Simulation summary

Within PET-OMAD-S (machine-learned potential), Ga₃As₂Sb [Imm2] is found to have a conventional cell volume of 294.1 Å³, a number of atoms in the cell of 12 and a volume per atom of 24.51 Å³.
AgZn [Cmmm] was studied in DFT (r2SCAN), where its unit cell volume (8 atoms) equals 124.1 Å³.